Computed values

We ran r²SCAN on Nb2LaO6 (C2/m, No. 12) and found that its unit-cell volume (Z = 2) is 256.4 Å³ and its volume per atom is 14.24 Å³.

When Ga2PN (P-4m2, No. 115) is calculated with GGA-PBEsol, the volume of the conventional unit cell (4 atoms) is 61.49 Å³.

We ran GGA-PBEsol on Cd2RbCsSbAs (P4mm, No. 99) and found that its unit cell volume is 192.1 Å³, its number of formula units Z is 1 and its volume per atom is 32.02 Å³.

When LiAgF2 (Pmn21) is calculated with GGA-PBE, the cell volume is 108.3 Å³ and the number of formula units Z is 2.

We ran r²SCAN on rock-salt BaS (Fm-3m) and found that its cell volume V is 265.4 Å³, its number of atoms in the cell is 8 and its volume per atom is 33.18 Å³.

When TlCaO6I (P312, No. 149) is calculated with GGA-PBEsol, the cell volume (9 atoms) is 126.8 Å³.

When γ-TiCu (P4/nmm) is calculated with GGA-PBE, the volume of the unit cell is 57.79 Å³, the number of atoms in the cell is 4 and the volume per atom is 14.45 Å³.

We ran HSE on CuIrHf (Cmcm, No. 63) and found that its unit cell volume is 194.2 Å³ and its number of formula units Z is 4.

We ran GGA-PBEsol on In4Cu3 (R-3m, No. 166) and found that its unit-cell volume (hexagonal axes, 21 atoms) is 383.1 Å³ and its volume per atom is 18.24 Å³.

When RuW2Ti2 (I4/mmm, No. 139) is calculated with HSE, the unit cell volume (10 atoms) is 151.8 Å³.

We ran PET-OMat-S (machine-learned potential) on K2NiF4-type Cs2CdCl4 (I4/mmm) and found that its unit cell volume (Z = 2) is 496.3 Å³.

We ran GGA-PBE on SnGeO4 (P2, No. 3) and found that its volume of the conventional unit cell is 291.6 Å³ and its number of formula units Z is 3.

When Sn3TeSe5 (P3m1) is calculated with PBE+D3(BJ), the unit cell volume (9 atoms) is 237.2 Å³.

When Si4C (R-3m, No. 166) is calculated with PET-OMAD-S (machine-learned potential), the conventional cell volume (hexagonal axes, Z = 6) is 472.2 Å³.

We ran r²SCAN on ordered Sc0.5Al1.5BN3 (Cm, No. 8) and found that its cell volume is 245.4 Å³ and its number of atoms in the cell is 24.

We ran HSE on Al5IrPdSr (Imm2, No. 44) and found that its cell volume V (16 atoms) is 303.4 Å³.